Formula & Space group & System & Method & Remark & Result \\
\hline
CrMn2Ni & P4/mmm & +1.5% uniaxial strain along [100] & DFT (LDA) & doubtful & near-Fermi-level density of states (DOS, window half-width ≈ 0.2 eV) 1.101 states/eV per atom; average Fermi velocity 1.938 10⁵ m/s; spin polarisation in the vicinity of the Fermi level -16.31 %; highest spin moment of any atom 2.814 Bohr magnetons \\
Mn1 Pd3 Pt2 & Cmmm & - & DFT-r2SCAN & - & main component V$_{zz}$ of the EFG tensor at Mn -0.59 ×10²¹ V/m²; electric field gradient asymmetry η at the manganese nucleus 0.72; unsigned quadrupole coupling constant (QCC) of Mn 4.73 MHz; position of the highest-frequency peak in the manganese NQR spectrum 1.31 MHz \\
TlAuNpS3 & Cmcm & - & DFT-r2SCAN & - & formation energy from the elements -1.1 eV atom⁻¹ \\
Cu3HfTa3O12 & R3 & - & DFT-r2SCAN & - & ρ$_{calc}$ 8.34 g cm⁻³; E$_{hull}$ (compound itself excluded from the hull) 92 meV/atom; cohesive energy 6.42 eV atom⁻¹ \\